Calculated properties

Task: estimate the r2SCAN result for NaB15 (space group I212121).
Answer: formation enthalpy -0.1 eV/atom